First-principles data

Zn3PbSe4 (#221)
functional: HISS
cell volume: 171.9 Å³
number of atoms in the cell: 8